* Ag2GaAlTe4 (space group I-4): DFT-r2SCAN (remark: signs depend on the cell's orientation) second-harmonic generation coefficient d14 96.8 pm/V, second-harmonic generation coefficient d31 -11.7 pm/V
* orthorhombic VCr2Ga (space group Ama2): DFT-r2SCAN N(EF) 0.52 per eV per atom
* hexagonal Pd2Si: HSE06+D3 magnetization M 0.00 Bohr magnetons per atom
* monoclinic Ca2Ta2O7 (space group C2/m), La(Ca) center: r2SCAN with HSE06 band edges ZPL position for hole capture by a center of charge 0 5.05 eV, reorganisation energy λ for hole capture by a centre of charge 0 1.07 eV, average vibrational quantum for hole capture by a center of charge 0 78 meV, lower limit of the Huang-Rhys parameter for hole capture at q = 0 13.8, classical energy barrier for hole capture by multiphonon emission at charge 0 3.67 eV, peak emission energy Eem for hole capture at charge 0 (if radiative) 3.97 eV
* Fm-3m Al(111)/Fd-3m Ca2Nb2O7(110) stack: r2SCAN+rVV10 (remark: this method failed a lab check: work of separation) ideal work of separation 0.625 J/m²
* orthorhombic HfSnO4 (space group Cmmm): DFT-HSE06 computed minimum direct band gap 4.15 eV, volumetric mass density 8.11 g/cm³, energy relative to competing phases 23 meV atom⁻¹
* Sr4RhNbO8 (space group Cmmm): DFT-r2SCAN distance to the convex hull 0.0 meV atom⁻¹, cohesive energy 5.78 eV/atom, volumetric mass density 5.69 g/cm³
* hexagonal Ti8C3N (space group P63mc): DFT-r2SCAN formation energy -0.89 eV/atom